{"formula": "BeCd₃Se₄", "sg": "I4̄2m", "xc": "hybrid DFT (HSE06)", "calculated smallest direct gap [eV]": 2.053}
{"formula": "Ca₃Ag₄Al₇", "sg": "C2/m", "xc": "DFT (r2SCAN)", "interband ε2 (0.5 eV)": 69, "interband ε2 (0.75 eV)": 62, "interband ε2 (1 eV)": 47, "interband ε2 (1.25 eV)": 38, "interband ε2 (1.5 eV)": 32, "interband ε2 (2 eV)": 22}
{"formula": "Au₈Zn₃", "sg": "C2/m", "xc": "DFT (r2SCAN)", "interband ε2 (3 eV)": 7.4, "interband ε2 (5 eV)": 4.5}
{"formula": "Pb₂Fe₂OS₂F₂", "sg": "I4/mmm", "case": "pressure: 4 GPa", "xc": "DFT (PBEsol)", "lowest optical phonon at the zone centre (negative if imaginary) [cm⁻¹]": 53.82}